DFT results

Formula; Space group; Case; Theory; Remark; Result
IrCo2; P-6m2, hexagonal; lattice parameters set to Ru2Ir values; optB88-vdW; -; "density of states within about 0.2 eV of the Fermi energy 1.351 states/eV per atom; spin polarization near EF -27.13 %; maximum spin magnetic moment on a single atom 1.905 μ_B"
VCaSrF6; P-31c, trigonal; (10-12)-oriented surface, top layer 2 F, then F; r2SCAN+U; -; μ_loc (topmost V atoms) 2.22 μ_B
amorphous Si42Se58; -; -; r2SCAN+rVV10; a learned potential made the glass; "harmonic vibrational heat capacity per unit mass at 100 K 0.228 kJ/(kg K); harmonic vibrational heat capacity per unit mass at 150 K 0.291 kJ/(kg K); harmonic vibrational heat capacity per unit mass at 200 K 0.333 kJ/(kg K); harmonic vibrational heat capacity per unit mass at 250 K 0.361 kJ/(kg K); harmonic vibrational heat capacity per unit mass at 300 K 0.379 kJ/(kg K); harmonic vibrational heat capacity per unit mass at 400 K 0.400 kJ/(kg K)"
ordered Ba0.5Ca0.5Se; R3m, rhombohedral; -; r2SCAN+rVV10; -; "energy above the hull (EAH) 101 meV/atom; cohesive energy of the solid 4.73 eV per atom; ρ 4.56 g/cc"
Zn3Rh4V; Pmmm, orthorhombic; -; DFT (r2SCAN); -; volume per atom 13.4 Å^3/atom
SrRa2Br6; P-62m, hexagonal; -; DFT-PBEsol; -; incompressibility 33 GPa
D024 Pd3Ti; -; isolated Si impurity; DFT (r2SCAN); "it replaces Ti; with a chemical potential of -2.16 eV for the replaced atom"; enthalpy of dissolution of the solute from its elemental form -1.05 eV
rhombohedral TiBaO3; -; Fe_Ba; r2SCAN with HSE06 band edges; further charges may be stable; "ε(+/2+) − Ev 1.35 eV; Ec − ε(+/2+) 2.61 eV; ε(0/+) − Ev 2.42 eV; Ec − ε(0/+) 1.54 eV"
MgZr2Pt; P4mm; -; DFT (r2SCAN); -; "elastic shear modulus 47.6 GPa; modulus of elasticity 123 GPa; Poisson's ratio σ 0.29; ρ 8.27 g/cc; B 95.3 GPa; universal anisotropic index 0.94"
CaRhN; P4/mmm; (110) surface, 7.5 Å film; hybrid DFT (HSE06); doubtful; E_vac − EF 3.63 eV
NH4CaCl3; Pmc21; (010) surface; DFT (r2SCAN); -; E_vac − E_VBM 7.53 eV
LiHgPaCl6; P-31c; -; r2SCAN+rVV10; -; "EFG tensor eigenvalue Vzz for Cl 3.30 ×10²¹ V/m²; Cl quadrupolar asymmetry parameter ηQ 0.90; abs(CQ) for Cl 6.52 MHz; highest nuclear quadrupole resonance frequency of chlorine 3.67 MHz"
PtYSi3; I4mm, tetragonal; -; DFT (r2SCAN); -; "Drude plasma energy ħΩ_p 5.01 eV; root mean square (RMS) electron velocity on the Fermi surface 7.56 ×10⁵ m/s; resistivity–mean free path product (ρλ) 15.9 ×10⁻¹⁶ Ω m²; smallest principal plasma frequency 3.59 eV; maximum plasma energy ħω_p 5.58 eV; electrical resistivity times electron mean free path (ρ·λ) for transport along the best axis 13.5 ×10⁻¹⁶ Ω m²"
Au3Rb6ICl2; C2/m, monoclinic; -; r2SCAN+rVV10; -; "energy above the hull (EAH) 73 meV/atom; cohesive energy of the solid 2.81 eV per atom; ρ 4.51 g/cc; formation energy per atom including spin-orbit coupling -1.066 eV per atom"
MgMn3TiO8; Cm; -; r2SCAN+U; -; "stiffness coefficient c44 42.1 GPa; stiffness coefficient c55 71.6 GPa; stiffness coefficient c66 52.7 GPa; stiffness coefficient c15 -19.7 GPa; stiffness coefficient c25 16.5 GPa; stiffness coefficient c35 -16.5 GPa"
NiSbO4; I41md, tetragonal; -; r2SCAN+U; -; "Drude plasma energy ħΩ_p 0.33 eV; root mean square (RMS) electron velocity on the Fermi surface 1.36 ×10⁵ m/s; resistivity–mean free path product (ρλ) 800 ×10⁻¹⁶ Ω m²; smallest principal plasma frequency 0.22 eV; maximum plasma energy ħω_p 0.37 eV; electrical resistivity times electron mean free path (ρ·λ) for transport along the best axis 671 ×10⁻¹⁶ Ω m²"
GaTeSe2; Pm, monoclinic; -; DFT (r2SCAN); -; r²SCAN energy gap without spin-orbit interaction 0.84 eV
HfAs2O7; P21/c, monoclinic; Co_Hf; r2SCAN with HSE06 band edges; further charges may be stable; emission linewidth at 300 K for electron capture by the 0 charge state 0.62 eV
Zr4CoSi; P4/mcc; -; DFT (r2SCAN); -; "spectral width of the hyperbolic regime 0.00 eV; mean interband ε″ (800–2500 nm) 47"
Zn3O2Se; Pca21, orthorhombic; -; r2SCAN+rVV10; -; "ρ 5.87 g/cc; ΔE vs. competing phases 96 meV/atom; cohesive energy of the solid 3.53 eV per atom"
YPt3Ge; P4mm; -; DFT (r2SCAN); -; volume per atom 18.6 Å^3/atom
Sr2PO3N; Pnma, orthorhombic; H_i; r2SCAN with HSE06 band edges; -; "ε(-/+) − Ev 3.41 eV; Ec − ε(-/+) 1.84 eV"
Al3Ni2IrY3; P-62m, hexagonal; -; PET-OMat-S (machine-learned potential); -; incompressibility 95 GPa
C15H8BrCl2FO; Pc, monoclinic; -; r2SCAN+rVV10; -; theoretical direct band gap 2.60 eV